1. Sm2Fe4Co13 in R3m: r²SCAN average interband ε_2 from 800 to 2500 nm 48.1, mean absorption cross section per unit volume of a small sphere in water at wavelengths from 700 to 1350 nm 4.6 μm² per μm³, mean absorption cross section per unit volume of a small sphere in water at wavelengths from 400 to 700 nm 12.4 μm² per μm³
2. Sn3MgCa4 in I4/mcm, no. 140: r²SCAN average interband ε_2 from 800 to 2500 nm 8.2, mean absorption cross section per unit volume of a small sphere in water at wavelengths from 700 to 1350 nm 5.8 μm² per μm³, mean absorption cross section per unit volume of a small sphere in water at wavelengths from 400 to 700 nm 13.6 μm² per μm³